* Cu1 Ni2 Y1 in R-3m: r2SCAN meta-GGA energy above hull (E_hull) 86 meV per atom, cohesion energy 4.56 eV per atom, total DOS at the Fermi energy 0.47 per eV per atom, bare electronic specific heat coefficient γ 4.44 mJ/(mol K²), ρ 7.03 g/cc
* Ni2 Pt1 Ti1 in Cmcm: r2SCAN meta-GGA energy above hull (E_hull) 0.0 meV per atom, cohesion energy 5.58 eV per atom, total DOS at the Fermi energy 0.23 per eV per atom, bare electronic specific heat coefficient γ 2.20 mJ/(mol K²), ρ 11.81 g/cc, ΔHf (incl. SOC) -0.662 eV per atom